Compound, Space group, System, Functional, Result
As₂BaHf, R3̄m, -, r²SCAN, heat of formation -1.27 eV per atom
Mn2HgCd, P4/mmm, -, r²SCAN, energy change from FM to the most stable non-FM ordering -58 meV per magnetic atom
Tb/CdZnTe₂(001) interface, -, -, r²SCAN, interface energy per unit area -2.04 J m-2
Ge₃O₈Zn₂, P4₃32, -, r²SCAN, electron Fröhlich coupling constant 1.23; polaron binding energy for electrons 95 meV; electron polaron mass 0.37 mₑ; average ħω_LO 76 meV
molybdenum diarsenide, P6̄m2, -, PBEsol+DMFT, maximum long-time d-shell magnetic moment in the paramagnetic phase 0.000 μB; highest instantaneous on-site magnetic moment of the d electrons 1.750 μB
niobium disulfide, P6₃mc, -, r2SCAN+rVV10, ⟨q_Bader⟩(Nb) 1.73 e; ⟨q_Bader⟩(S) -0.87 e
AlSe₅Sr₂Tb, Cmc2₁, cobalt at the aluminum position, r2SCAN+rVV10 with HSE06 band edges, "ZPL (e⁻ capture at q = 0) 1.71 eV; E_rel (e⁻ capture at q = 0) 0.36 eV; ⟨ħω⟩ (e⁻ capture, initial q = 0) 23 meV; lower bound on the HR factor for electron capture at charge 0 15.9; classical energy barrier to non-radiative electron capture by the defect in charge state 0 1.24 eV; luminescence band maximum for radiative capture of an electron by the defect with charge 0 1.34 eV"
CuNi₂, Immm, -, r²SCAN, Cu NQCC (absolute value) 0.524 MHz; highest Cu NQR frequency 0.294 MHz